Crystal	Symmetry	Theory	Result
BeB2C2	I4/mcm	PBE	unit cell volume (Z = 4) 181.2 Å³; volume per atom 9.060 Å³
InB4As2P3	R3m	r2SCAN	unit cell volume (hexagonal axes, Z = 3) 448.4 Å³
Zn2CdPb4STe6	Cm	PET-MAD-S 1.6 (machine-learned potential)	unit cell volume (28 atoms) 934.3 Å³
HfPdZn4	P6/mmm	r2SCAN	unit cell volume (Z = 1) 91.02 Å³
SrCaHf2N4	P4mm	vdW-DF2	unit cell volume 137.1 Å³; number of formula units Z 1
RhCo8	I4/mmm	PBEsol	unit cell volume 194.7 Å³; number of atoms in the cell 18
CdZrN2	R-3m	PBEsol	unit cell volume (hexagonal axes) 151.5 Å³; number of atoms in the cell 12; volume per atom 12.63 Å³
vacancy-ordered double perovskite potassium hexabromopalladate	-	PBE	unit cell volume (36 atoms) 1165 Å³
TiMnBe4	F-43m	r2SCAN	unit cell volume 236.2 Å³; number of atoms in the cell 24
TcHg7GeAs6P6	R3	r2SCAN+rVV10	unit cell volume (hexagonal axes) 1479 Å³; number of atoms in the cell 63
TaV2C2	P21/m	r2SCAN	unit cell volume 111.5 Å³; number of atoms in the cell 10; volume per atom 11.15 Å³
TiGe7O16	P-4	HSE06	unit cell volume (24 atoms) 415.4 Å³
Rb4I3BrF4	Amm2	r2SCAN	unit cell volume (Z = 2) 710.2 Å³
Ca6Bi2As	P-62m	r2SCAN	unit cell volume 277.0 Å³; number of atoms in the cell 9
Sb4Ga3As7	R3m	MACE-MPA-0 (machine-learned potential)	unit cell volume (hexagonal axes) 1256 Å³; number of formula units Z 3; volume per atom 29.91 Å³
W2CoIrNi2Si6	Fmm2	r2SCAN	unit cell volume 687.6 Å³; number of atoms in the cell 48